## U₂Tl₃LiSe₆ (space group C2/m)
r²SCAN+rVV10 results
N(EF) with SOC: 0.19 per eV per atom

## Ca11Au4In9 (space group Cmmm)
r²SCAN results
density of electronic states at εF: 0.44 per eV per atom

## PbCsAsO₄ (space group P2₁/m), H in an interstitial position, in the growth that favours it most
r²SCAN with HSE06 band edges results
remark: further charges may be stable
formation energy (EF = Eg/2): 0.85 eV

## SrMg2In9 (space group P4/mmm)
r²SCAN results
stiffness coefficient c11: 58.8 GPa
stiffness coefficient c12: 31.5 GPa
stiffness coefficient c13: 35.3 GPa
stiffness coefficient c33: 57.7 GPa
stiffness coefficient c44: 10.3 GPa
stiffness coefficient c66: 16.2 GPa

## Ca2NiGa3 (space group P63/mmc)
r²SCAN results
density of electronic states at εF: 0.36 per eV per atom

## Zn₆CdTe₇ (space group R3m)
EV93 results
theoretical band gap: 1.6 eV

## ZnPt₄Co (space group P4/mmm)
PBEsol+SOC results
DOS within ~0.2 eV of EF: 0.807 states/eV per atom
largest local magnetic moment (spin contribution): 1.896 μB
maximum absolute local orbital moment: 0.058 μB

## RuHfI₆ (space group P3̄1m)
r²SCAN+rVV10 results
energy above the ground-state hull: 0.0 meV atom⁻¹
cohesive energy per atom: 3.45 eV/atom
crystallographic density Dx: 6.06 g cm⁻³
formation energy E_f calculated with spin–orbit coupling (SOC): -0.673 eV/atom

## Al₅Cu₂Y (space group Immm)
r²SCAN results
reflectivity (450 nm): 66 %
reflectivity (550 nm): 64 %
reflectivity (633 nm): 59 %
reflectivity (650 nm): 59 %

## TiOSe (space group I4/m), temperature: 300
Boltzmann equation in r²SCAN+rVV10 results
mean relative phonon linewidth at 300 K (BTE, r2SCAN): 5.20 %
ratio of coherence conductivity κc to total lattice thermal conductivity κL at 300 K (BTE with the r2SCAN functional): 12.00 %

## RuB (ruthenium monoboride) (space group P6̄m2)
HSE06 results
DOS within ~0.2 eV of EF: 0.200 states/eV per atom
average band velocity magnitude at EF: 8.818 10⁵ m/s

## PtFeMg₂O₆ (space group R3), at 600 K
r²SCAN+U results
frequency at 50% cumulative lattice thermal conductivity: 70 1/cm
frequency at 90% cumulative lattice thermal conductivity: 162 1/cm

## In₂NaSbTe₂ (space group I4̄m2)
r²SCAN results
heat of formation: -0.6 eV/atom

## Ir₃ThB₂ (space group P6/mmm)
GGA-PBEsol results
heat of formation: -0.7 eV/atom

## WSSe (space group R3m), at 4 GPa
LDA results
V/N: 17 Å³ per atom

## C₃₂H₂₆N₂ (space group P1̄)
HSE06 results
theoretical direct band gap: 3.20 eV
theoretical SOC-corrected band gap: 3.18 eV

## Mg₂Ca₄Sr (space group Cmmm)
r²SCAN results
bulk modulus B: 19 GPa

## Cu₃MnMg₂Sb₃ (space group Imm2)
r²SCAN results
heat of formation: -0.3 eV/atom

## Zn₂K₂Si₈O₁₉ (space group C2), at 300 K
r²SCAN results
phonon thermal conductivity in the b direction inside one 100 nm grain: 1.4 W/(m·K)
lattice thermal conductivity κL of an individual 100 nm crystallite along the c axis: 1.3 W/(m·K)

## Sn₄Au₄Ca₃ (space group Immm)
r²SCAN results
V/N: 24 Å³ per atom

## Hg₃STe₂ (space group Imm2)
GGA-PBEsol results
bulk modulus B: 46 GPa

## Sn₃Hg₂Ac₂ (space group Cmmm)
r²SCAN results
crystallographic density Dx: 9.43 g cm⁻³
cohesive energy per atom: 3.07 eV/atom
total density of states (TDOS) at EF: 0.39 per eV per atom

## Ba2GeSi3O10 (space group P21), at 300 K
r²SCAN results
lattice contribution to the thermal conductivity: 1.4 W/(m·K)
lattice thermal conductivity without isotope scattering: 1.4 W/(m·K)
lattice thermal conductivity κL for 100 nm grains: 1.2 W/(m·K)
thermal diffusivity of the lattice: 0.77 mm²/s
isochoric volumetric heat capacity: 1.84 MJ/(m³ K)
anharmonic phonon linewidth as a percentage of phonon frequency (weighted by heat capacity): 3.9

## antiferroelectric lead zirconium oxide(001) slab, outermost layer 2 O, subsurface 2 Zr, from the bulk band edges
HSE06 results
surface ionization potential: 5.7 eV